First-principles data

Calculations on the sodium zinc platinum oxide Na<sub>2</sub>ZnPtO<sub>4</sub> (P2/m, monoclinic) with DFT (r2SCAN) yield an effective mass of electrons along the crystallographic b axis of 0.79 m₀, a conduction-band effective mass 7° off the bc-plane normal of 0.89 m₀ and an effective mass m<sub>n</sub>* for electrons 7° away from the c axis of 1.3 m₀. With r²SCAN+U, we obtain for the cesium manganese fluoride Cs<sub>4</sub>Mn<sub>3</sub>F<sub>10</sub> (I4/mmm, tetragonal) an in-plane (ab) electron effective mass of 0.46 m₀ and a m<sub>e</sub>* along c of 0.47 m₀. Calculations on C<sub>6</sub>H<sub>18</sub>Cl<sub>2</sub>MnN<sub>18</sub>O<sub>4</sub> (P3, trigonal) with r²SCAN+rVV10 yield a m<sub>e</sub>* along c of 8.3 m₀. Calculations on the cesium zirconium arsenide Cs<sub>2</sub>ZrAs<sub>2</sub> (Ibam, orthorhombic) with r²SCAN+rVV10 yield a m<sub>e</sub>* along c of 0.79 m₀, an electron mass parallel to the a-axis of 1.4 m₀ and an effective mass of electrons along the crystallographic b axis of 4.4 m₀. With r²SCAN+rVV10, we obtain for Al<sub>2</sub>SbTe<sub>4</sub> (P4/nnc, tetragonal) an in-plane (ab) electron effective mass of 0.90 m₀ and a m<sub>e</sub>* along c of 1.3 m₀. With r²SCAN+U, we obtain for NiMoO4 (P21/c) an electron effective mass in a direction tilted 11 degrees from the a axis of 7.8 m₀, a m<sub>e</sub>* (11° from c*) of 10 m₀ and an effective mass of electrons along the crystallographic b axis of 16 m₀. With DFT (r2SCAN), we obtain for Rb2Ga2Sb2O7 (P-3m1) an in-plane (ab) electron effective mass of 0.72 m₀ and a m<sub>e</sub>* along c of 1.4 m₀. With r²SCAN+U, we obtain for the yttrium vanadium fluoride YVF<sub>5</sub> (C2/c, monoclinic) an effective mass of electrons along the crystallographic b axis of 0.58 m₀, a m<sub>e</sub>* along c of 0.62 m₀ and an effective mass of electrons normal to the (100) plane of 0.75 m₀. With r²SCAN+rVV10, we obtain for C14H12N4O3S (P21) an effective mass of electrons along the crystallographic b axis of 9.0 m₀. With r²SCAN+rVV10, we obtain for KTe2F9 (P-1) a conduction-band effective mass 6° off the bc-plane normal of 5.4 m₀, an electron effective mass m<sub>e</sub>* (19° off the b-axis) of 10 m₀ and a m<sub>e</sub>* (20° from c*) of 22 m₀. With DFT (r2SCAN), we obtain for Ba<sub>3</sub>NF<sub>3</sub> (P2<sub>1</sub>/m, monoclinic) an electron mass parallel to the a-axis of 0.43 m₀, an effective mass of electrons along the crystallographic b axis of 0.54 m₀ and an effective mass of electrons along the ab-plane normal of 14 m₀. With r²SCAN+rVV10, we obtain for Sr<sub>2</sub>GeSe<sub>3</sub> (C2/c, monoclinic) an effective mass of electrons along the crystallographic b axis of 0.30 m₀, a m<sub>e</sub>* along c of 0.45 m₀ and an effective mass of electrons normal to the (100) plane of 3.1 m₀.